{"formula": "Ge1 Sn2(110) surface", "sg": "No. 12", "xc": "r2SCAN meta-GGA", "work function [eV]": 4.34}
{"formula": "Ir8 Mn1(100) surface", "sg": "No. 139", "case": "outermost layer 3 Ir, subsurface 3 Ir", "xc": "r2SCAN meta-GGA", "work function [eV]": 5.07}
{"formula": "In1 S3 Sc6(001) surface", "sg": "No. 11", "case": "outermost layer Sc, subsurface S", "xc": "r2SCAN meta-GGA", "work function [eV]": 2.97}
{"formula": "Ba1 Co1 Si2", "case": "(100) slab, roughly 10 angstroms thick, using the ordered phase's crystallographic axes, outermost barium atoms replaced by strontium", "xc": "HSE06 hybrid DFT", "work function [eV]": 3.47}
{"formula": "Al3 Ba3 Ga2(10-11) surface", "sg": "No. 194", "case": "outermost layer Ba, subsurface Ga", "xc": "r2SCAN meta-GGA", "work function [eV]": 2.54}
{"formula": "FeTi4S8", "sg": "C2/m", "case": "(20-1) surface", "xc": "r2SCAN meta-GGA", "work function [eV]": 4.73}
{"formula": "inverse Heusler Fe2CoSi(110) surface", "sg": "No. 216", "xc": "r2SCAN meta-GGA", "work function [eV]": 4.78}
{"formula": "Nb4 O6 Sr1(001) surface", "sg": "No. 123", "case": "outermost layer Sr, subsurface O", "xc": "r2SCAN meta-GGA", "work function [eV]": 0.93}
{"formula": "Au6 La5 Sr1(100) surface", "sg": "No. 65", "case": "d_slab = 7.9 Å", "xc": "DFT (PBEsol)", "work function [eV]": 2.88}
{"formula": "Fe1 Ni3(110) surface", "sg": "No. 123", "case": "d_slab = 7.0 Å", "xc": "BEEF-vdW", "work function [eV]": 4.89}
{"formula": "Hf1 N5 Ti2 V2(110) surface", "sg": "No. 139", "case": "d_slab = 8.5 Å", "xc": "r2SCAN+SOC", "work function [eV]": 2.78}
{"formula": "La1 Pt1 Zn3(101) surface", "sg": "No. 63", "case": "outermost layer half a layer of LaPtZn, subsurface Zn", "xc": "r2SCAN meta-GGA", "work function [eV]": 3.41}
{"formula": "Al2 B2 Ru3(111) surface", "sg": "No. 65", "case": "outermost layer B, subsurface Ru", "xc": "r2SCAN meta-GGA", "work function [eV]": 4.96}
{"formula": "In2 Se1(010) surface", "sg": "No. 58", "case": "outermost layer In, subsurface Se", "xc": "r2SCAN+rVV10", "work function [eV]": 4.15}
{"formula": "Zr4RhGa", "sg": "I422", "case": "(100) surface, 13.3 Å film", "xc": "r2SCAN+D3(BJ)+SOC", "work function [eV]": 3.31}
{"formula": "Ag1 Mg4 Pd1 Pt2(01-12) surface", "sg": "No. 166", "case": "outermost layer PdAg, subsurface 2 Mg", "xc": "r2SCAN meta-GGA", "work function [eV]": 4.11}
{"formula": "In3 La3 Pt2 Rh1(10-10) surface", "sg": "No. 189", "case": "d_slab = 13.3 Å", "xc": "HSE06 hybrid DFT", "work function [eV]": 3.00}
{"formula": "B6 Pu1(100) surface", "sg": "No. 221", "case": "outermost layer Pu, subsurface B", "xc": "r2SCAN meta-GGA", "work function [eV]": 2.61}
{"formula": "BaInP", "sg": "Pnma", "case": "(100) surface, ending in In over In", "xc": "r2SCAN+rVV10", "work function [eV]": 3.80}
{"formula": "Ni3Cu2Ga", "sg": "P-3m1", "case": "(11-20) surface, 7.9 Å film", "xc": "HSE06 hybrid DFT", "remark": "doubtful", "work function [eV]": 4.70}
{"formula": "Co2 Hf3 In3(10-10) surface", "sg": "No. 189", "xc": "r2SCAN meta-GGA", "work function [eV]": 4.22}
{"formula": "Cl4 K1 O1 Os1", "sg": "No. 12", "case": "two-dimensional crystal, 2L", "xc": "r2SCAN meta-GGA", "work function [eV]": 6.97}
{"formula": "Gd1 Os2 Si2(100) surface", "sg": "No. 139", "case": "d_slab = 4.1 Å", "xc": "DFT (PBEsol)", "work function [eV]": 4.45}
{"formula": "Co4 Ni1 Pd1(010) surface", "sg": "No. 38", "case": "d_slab = 6.4 Å", "xc": "HSE06 hybrid DFT", "work function [eV]": 4.22}